DFT results

formula & symmetry & theory & result \\
\hline
ZnLa$_{2}$O$_{2}$ & I4/mmm & DFT (LDA) & cell volume 205.9 Å³; number of atoms in the cell 10 \\
PbSiSb$_{2}$ & R3m & r2SCAN+rVV10 & cell volume (hexagonal axes) 423.7 Å³; number of atoms in the cell 12 \\
Rh$_{3}$WAs$_{5}$ & Pnma & r2SCAN+rVV10 & cell volume (36 atoms) 591.1 Å³ \\
HgCd$_{4}$Se$_{2}$Te$_{3}$ & Imm2 & DFT-r2SCAN & cell volume 652.2 Å³; number of formula units Z 2; volume per atom 32.61 Å³ \\
NiPtZr$_{4}$ & P4/mmm & DFT-PBEsol & cell volume (Z = 1) 112.3 Å³ \\
ZrSnSe$_{4}$ & I-4 & rev-vdW-DF2 & cell volume (Z = 2) 375.1 Å³ \\
Pd$_{7}$Mg$_{12}$Ca$_{2}$ & P-6 & DFT-r2SCAN & cell volume 416.2 Å³; number of atoms in the cell 21 \\
Zr$_{4}$Sc & I4/m & DFT-PBEsol & cell volume 222.7 Å³; number of formula units Z 2 \\
Mg4TeSe3 & R3m & r2SCAN+rVV10 & cell volume (hexagonal axes, 24 atoms) 666.2 Å³ \\
Ta$_{2}$CaO$_{6}$ & Imm2 & DFT-PBEsol & cell volume 233.5 Å³; number of formula units Z 2 \\
ErKS$_{2}$ & P6$_{3}$/mmc & HSE03 & cell volume 205.0 Å³; number of formula units Z 2; volume per atom 25.63 Å³ \\
Ge2STe & R3m & DFT-PBEsol & cell volume (hexagonal axes) 269.3 Å³; number of formula units Z 3 \\
Bi$_{2}$AuCa & I4/mmm & PET-OMAD-S (machine-learned potential) & cell volume 413.5 Å³; number of formula units Z 4 \\
Ca$_{2}$BiO$_{6}$As & Cmc2$_{1}$ & DFT-r2SCAN & cell volume (Z = 4) 586.8 Å³ \\
TaTiZnGa & I-4m2 & PET-MAD-S 1.6 (machine-learned potential) & cell volume (8 atoms) 124.4 Å³; volume per atom 15.55 Å³ \\
Mn$_{2}$GeP & P-6m2 & DFT-r2SCAN & cell volume (4 atoms) 60.80 Å³ \\
Si & - & MEAM (force field) & cell volume 159.8 Å³; number of atoms in the cell 8 \\
ZnCN$_{2}$ & P6$_{3}$/mmc & DFT (LDA) & cell volume 80.90 Å³; number of formula units Z 2 \\
Zn$_{2}$Ba$_{4}$AsP$_{3}$ & P1 & DFT-PBEsol & cell volume 587.5 Å³; number of formula units Z 2; volume per atom 29.38 Å³ \\
RuMn$_{3}$Y$_{2}$Si$_{4}$ & P-4m2 & PET-OMat-S (machine-learned potential) & cell volume (Z = 1) 160.0 Å³; volume per atom 16.00 Å³ \\
Sn$_{4}$Cu$_{9}$Sr & I4/mcm & DFT-r2SCAN & cell volume 921.2 Å³; number of atoms in the cell 56 \\
Zn$_{3}$CdS$_{2}$Se$_{2}$ & R3m & DFT-r2SCAN & cell volume (hexagonal axes) 539.8 Å³; number of formula units Z 3 \\
PbSb2O6-type SrSb2O6 & P-31m & DFT-HSE06 & cell volume (9 atoms) 130.7 Å³ \\
NaLiN2O6 & R-3 & DFT-PBEsol & cell volume (hexagonal axes) 324.0 Å³; number of atoms in the cell 30; volume per atom 10.80 Å³ \\